DFT results

When RhCu3 (space group P-6m2) is calculated with PBEsol, the unit-cell volume (4 atoms) is 48.34 Å³. When Rb2ScSbSe4 (space group P2/m) is calculated with HSE06, the unit-cell volume is 233.7 Å³ and the number of formula units Z is 1. When Zn4SbPI2 (space group I-4) is calculated with r2SCAN, the volume of the unit cell is 453.6 Å³ and the number of formula units Z is 2. When BaSrZr2O6 (space group Fm-3m) is calculated with LDA, the volume of the conventional unit cell (40 atoms) is 560.3 Å³ and the volume per atom is 14.01 Å³. When GdB6 (space group Pm-3m) is calculated with vdW-DF-cx, the cell volume is 69.16 Å³ and the number of formula units Z is 1. When BaRu2Ge2 (space group Fddd) is calculated with r2SCAN, the cell volume V is 864.0 Å³, the number of formula units Z is 8 and the volume per atom is 21.60 Å³. When GdBO3 (space group P-1) is calculated with r2SCAN, the cell volume V (Z = 4) is 231.6 Å³. When CaF2 (space group P42/mnm) is calculated with PBEsol+U, the volume of the conventional unit cell is 94.10 Å³, the number of formula units Z is 2 and the volume per atom is 15.68 Å³.